Calculated properties

Ba3CaAu (space group Pm-3m)
functional: vdW-DF-cx
unit cell volume: 243.3 Å³
number of atoms in the cell: 5
volume per atom: 48.66 Å³